Zn₂PbSeTe₂ (Cm, monoclinic) | DFT (r2SCAN) | computed direct band gap 1.927 eV
ZrGeO4 (R-3m) | r2SCANh | computed direct band gap 3.152 eV
WZnN₂ (P6₃/mmc, hexagonal) | DFT (PBEsol) | computed direct band gap 1.586 eV
Cd5SSeTe3 (R3m) | r2SCANh | computed direct band gap 1.083 eV